Simulation summary

Formula & System & Functional & Remark & Binding energy (positive if they attract) (Sr_Hf(0) + F_i(-1) → Sr_Hf–F_i(-1)) [eV] \\
\hline
m-HfO2 & Sr–F complex (Sr_Hf–F_i) & r²SCAN & Sr_Hf–F_i(-1) can rearrange into a lower defect; the host may rearrange around Sr_Hf–F_i(-1); Sr_Hf–F_i can rearrange into a lower defect; the host may rearrange around Sr_Hf(0); F_i can rearrange into a lower defect & 2.37 \\